DFT results

Calculations on Al2SbP (R-3m) with DFT (r2SCAN) yield a resistivity times mean free path, ρλ (in the basal plane) of 11.08 10⁻¹⁶ Ω m² and a resistivity times mean free path, ρλ (along c) of 16.06 10⁻¹⁶ Ω m².
With DFT-PBEsol, we obtain for orthorhombic CdMg$_{2}$ (Cmcm) a mean distance from Mg to its 12 nearest neighbours of 3.095 Å.
Calculations on trigonal LaNaS$_{2}$ (P$\bar{3}$m1) with r2SCAN+rVV10 yield a calculated band gap of 2.86 eV.
Calculations on a sheet of In3GaSe3S (-2.4% biaxial strain in its plane) with DFT (r2SCAN) yield a hole mass (harmonic mean over directions) of 0.297 m_e.
Calculations on cubic CoThH$_{4}$ (F$\bar{4}$3m) (element: H) with PET-OMat, harmonic (on a structure that the potential relaxed and DFT didn't) yield a lowest optical phonon at Γ (negative if imaginary) by a learned potential of 119 cm⁻¹, a highest phonon at Γ without the LO shift by a learned potential of 1936 cm⁻¹, a lowest phonon among the waves that double the cell (negative if imaginary) by a learned potential of -15 cm⁻¹, a most imaginary phonon (negative, or 0 if there is none) by a learned potential of -35 cm⁻¹ and a top of the phonon spectrum by a learned potential of 1936 cm⁻¹.
Calculations on fcc Ca (Fm$\bar{3}$m) with DFT-PBEsol yield a phonon-limited resistivity at 300 K of 9.7 μΩ cm. Experiment gives it a resistivity of 3.42 μΩ cm (under normal conditions).
Calculations on trigonal AgLiCl$_{2}$ (P3m1) with PET-OMat-S (machine-learned potential) yield a lowest optical phonon at the zone centre (negative if imaginary) of 42.22 cm⁻¹.
Calculations on tetragonal Be$_{4}$ZnS$_{5}$ (I$\bar{4}$) (temperature: 900, bands: hse06, carriers: holes, doping: 19) with perturbation theory (r2SCAN) yield an electronic permittivity, as AMSET was given it of 5.1.
Calculations on monoclinic PdBrF (P2$_{1}$) with rev-vdW-DF2 yield a density of 5.57 g/cm³ and an energy above competing phases of 11 meV/atom.
With PET-OMat-S (machine-learned potential), we obtain for ZrWC2 (P-6m2) a shear modulus (Hill average) of 136.3 GPa, a Young's modulus (Hill average) of 349.5 GPa, an elastic constant C11 of 475.4 GPa, an elastic constant C12 of 160.8 GPa, an elastic constant C13 of 168.7 GPa and an elastic constant C33 of 458.1 GPa.
Calculations on rhombohedral Zr$_{3}$BiF$_{15}$ (R3m) with DFT (r2SCAN) yield an electronic permittivity of 2.63, a lowest optical vibration of 22 cm⁻¹, a highest vibration at Γ, with the longitudinal shift of 646 cm⁻¹, a largest principal refractive index of 1.62 and a largest principal Born charge of Zr of 5.54 e.
With DFT (r2SCAN), we obtain for monoclinic CuCoO$_{5}$As (C2/c) a formation energy of -1.11 eV/atom.
Calculations on orthorhombic HF$_{4}$N (Cmc2$_{1}$) with DFT (r2SCAN) yield a calculated band gap of 7.35 eV.
Calculations on Zr2Si2AsTe (P4/nmm) with DFT (r2SCAN) yield a phonon-limited resistivity at 300 K along the best direction of 17.43 μΩ cm, a ratio of the highest to the lowest resistivity by direction of 12.55, a phonon-limited resistivity at 77 K by Ziman's formula in r2SCAN of 3.03 μΩ cm, a rise of the phonon-limited resistivity with temperature at 300 K in r2SCAN of 0.383 % per K, a Drude lifetime of the electrons at 300 K in r2SCAN of 15.3 fs and a plasma energy in r2SCAN of 3.57 eV.
Calculations on KNi2F6 (I-4m2) with hybrid DFT (HSE06) yield a formation energy of -2.34 eV/atom.
Calculations on MnVBr6 (C2) with r2SCAN+U+rVV10 yield a calculated band gap of 0.08 eV.